r2SCAN meta-GGA gives PtRh₂La₆N (space group R3, No. 146) a colour CIELAB (L*) of 72, a colour CIELAB (a*) of 2, a colour CIELAB (b*) of 4 and a colour CIELAB (C*) of 5.

HSE06 hybrid DFT gives TlAu₃Cs₂ (space group Pmma, No. 51) a calculated band gap of 0.00 eV.